Formula & Symmetry & Functional & Remark & Bulk/shear modulus ratio & P-wave velocity V_P [km/s] & Shear-wave speed c_s [km/s] & Debye-averaged speed of sound [km/s] & Characteristic Debye temperature Θ [K] & Minimum phonon thermal conductivity [W/mK] \\
\hline
orthorhombic La4Rh3Pt & Pmm2 & r2SCAN & metallic, and in good metals electrons carry most of the heat & 4.06 & 3.47 & 1.50 & 1.69 & 174 & 0.43 \\
Zn3MnO4 & I-42m & r2SCAN+U & - & 3.99 & 5.94 & 2.57 & 2.91 & 376 & 1.2 \\
monoclinic LaYO2Se & P21/m & r2SCAN & - & 2.33 & 4.84 & 2.53 & 2.83 & 309 & 0.74 \\
tetragonal Ca2NiIr3Ga4 & P-4m2 & r2SCAN & metallic, and in good metals electrons carry most of the heat & 3.72 & 4.25 & 1.89 & 2.13 & 243 & 0.66 \\
Cs6K7 & P63/mmc & r2SCAN & metallic, and in good metals electrons carry most of the heat & 1.96 & 1.74 & 0.96 & 1.07 & 69 & 0.10 \\
monoclinic InTa3O9 & P21/m & r2SCAN & - & 2.09 & 4.95 & 2.68 & 2.99 & 388 & 1.1 \\
monoclinic PbTi3O7 & P21/m & r2SCAN & - & 2.06 & 6.58 & 3.57 & 3.99 & 516 & 1.4 \\
orthorhombic Ho2Ni2Al & Immm & r2SCAN & metallic, and in good metals electrons carry most of the heat & 2.51 & 4.21 & 2.15 & 2.40 & 272 & 0.68 \\
Zr6MoRh & I4/mmm & r2SCAN & metallic, and in good metals electrons carry most of the heat & 2.59 & 4.80 & 2.42 & 2.71 & 295 & 0.72 \\
tetragonal BaNiAuSn2 & P4/nmm & r2SCAN & metallic, and in good metals electrons carry most of the heat & 2.50 & 3.54 & 1.81 & 2.02 & 209 & 0.48 \\
triclinic C26H32N4O8Zn & P-1 & r2SCAN+rVV10 & - & 2.33 & 4.27 & 2.23 & 2.49 & 362 & 1.2 \\
hexagonal SrIn2N2 & P63/mmc & r2SCAN & - & 1.57 & 5.29 & 3.11 & 3.45 & 395 & 0.95 \\